{"compound": "Hf4GaGeB2", "space_group": "P-6m2", "method": "LDA", "unit-cell volume [Å³]": 131.7, "number of formula units Z": 1}
{"compound": "ordered PbTe0.5S2.5", "space_group": "C2/c", "method": "PBEsol", "unit-cell volume (32 atoms) [Å³]": 792.1}
{"compound": "GaPd2Mg", "space_group": "Fm-3m", "method": "PBEsol", "unit-cell volume [Å³]": 234.7, "number of formula units Z": 4}
{"compound": "CuNaCl2", "space_group": "I-42d", "method": "PBE", "unit-cell volume (16 atoms) [Å³]": 393.0}
{"compound": "Sc4CS3", "space_group": "I4/mmm", "method": "r2SCAN", "unit-cell volume (16 atoms) [Å³]": 265.9}
{"compound": "BaGa2GeTe5", "space_group": "C2", "method": "r2SCAN", "unit-cell volume [Å³]": 1247, "number of atoms in the cell": 36}
{"compound": "ScMg3", "space_group": "P63/mmc", "method": "r2SCAN", "unit-cell volume (Z = 2) [Å³]": 182.6}
{"compound": "IrRuCaAs2", "space_group": "I-4m2", "method": "r2SCAN", "unit-cell volume (Z = 2) [Å³]": 187.9}
{"compound": "MgGeTeO6", "space_group": "P312", "method": "r2SCAN", "unit-cell volume (Z = 1) [Å³]": 97.29, "volume per atom [Å³]": 10.81}
{"compound": "HfTe", "space_group": "R-3m", "method": "rev-vdW-DF2", "unit-cell volume (hexagonal axes, Z = 6) [Å³]": 312.4, "volume per atom [Å³]": 26.03}
{"compound": "W2PtGe5", "space_group": "P4/mmm", "method": "PET-OMat-S (machine-learned potential)", "unit-cell volume (Z = 1) [Å³]": 131.0, "volume per atom [Å³]": 16.38}
{"compound": "LiAlSi2O6", "space_group": "C2/c", "method": "rev-vdW-DF2", "unit-cell volume (Z = 4) [Å³]": 396.0}
{"compound": "Al3Co", "space_group": "P4/mmm", "method": "r2SCAN", "unit-cell volume [Å³]": 54.91, "number of atoms in the cell": 4, "volume per atom [Å³]": 13.73}
{"compound": "CaRuCuSi2", "space_group": "I-4m2", "method": "PET-OMat-S (machine-learned potential)", "unit-cell volume [Å³]": 165.4, "number of formula units Z": 2, "volume per atom [Å³]": 16.54}
{"compound": "Ba2AlTaO6", "space_group": "P4/mmm", "method": "revTPSS", "unit-cell volume [Å³]": 129.1, "number of formula units Z": 1}
{"compound": "SnGe3O8", "space_group": "C2/m", "method": "r2SCAN", "unit-cell volume [Å³]": 240.1, "number of formula units Z": 2, "volume per atom [Å³]": 10.01}
{"compound": "LaSr3O4", "space_group": "P4/mmm", "method": "r2SCAN", "unit-cell volume [Å³]": 136.7, "number of atoms in the cell": 8, "volume per atom [Å³]": 17.09}
{"compound": "CuCoCa2O4", "space_group": "Cmmm", "method": "CHGNet 0.3.0 (machine-learned potential)", "unit-cell volume [Å³]": 199.2, "number of atoms in the cell": 16}
{"compound": "Ba4NiAgO8", "space_group": "Cmmm", "method": "r2SCAN", "unit-cell volume (28 atoms) [Å³]": 430.5, "volume per atom [Å³]": 15.38}
{"compound": "Al6MnCa", "space_group": "P4/mmm", "method": "r2SCAN", "remark": "doubtful", "unit-cell volume [Å³]": 154.7, "number of formula units Z": 1, "volume per atom [Å³]": 19.34}
{"compound": "Mg3Ir", "space_group": "P63cm", "method": "r2SCAN", "unit-cell volume (24 atoms) [Å³]": 438.5}
{"compound": "GaCuTeSe", "space_group": "Cc", "method": "r2SCAN+rVV10", "unit-cell volume [Å³]": 385.8, "number of atoms in the cell": 16}
{"compound": "MgCa2NP", "space_group": "P4/mmm", "method": "HSE06", "unit-cell volume [Å³]": 93.20, "number of atoms in the cell": 5}
{"compound": "Al2Ti", "space_group": "Cmmm", "method": "MACE-MPA-0 (machine-learned potential)", "unit-cell volume (Z = 4) [Å³]": 189.1}
{"compound": "LaBiO3", "space_group": "C2/m", "method": "r2SCAN+U", "unit-cell volume [Å³]": 734.0, "number of atoms in the cell": 40}
{"compound": "Li3As (lithium arsenide)", "space_group": "P63/mmc", "method": "PBE", "unit-cell volume (8 atoms) [Å³]": 130.7, "volume per atom [Å³]": 16.33}
{"compound": "Sb2SiS6", "space_group": "P-4", "method": "r2SCAN+rVV10", "unit-cell volume [Å³]": 459.7, "number of atoms in the cell": 18}
{"compound": "C6HCl2N3O6", "space_group": "C2", "method": "HSE06+D3", "unit-cell volume (Z = 2) [Å³]": 496.6}
{"compound": "LaAuSb", "space_group": "P3m1", "method": "r2SCAN+rVV10", "unit-cell volume (3 atoms) [Å³]": 80.34}
{"compound": "C4H4N2O3", "space_group": "P-1", "method": "r2SCAN+D4", "unit-cell volume (Z = 2) [Å³]": 228.9, "volume per atom [Å³]": 8.805}
{"compound": "AgO", "space_group": "I41/a", "method": "PBE", "unit-cell volume [Å³]": 452.8, "number of atoms in the cell": 32, "volume per atom [Å³]": 14.15}
{"compound": "Ti13P2S27", "space_group": "P1", "method": "HSE06+D3", "unit-cell volume (42 atoms) [Å³]": 750.1}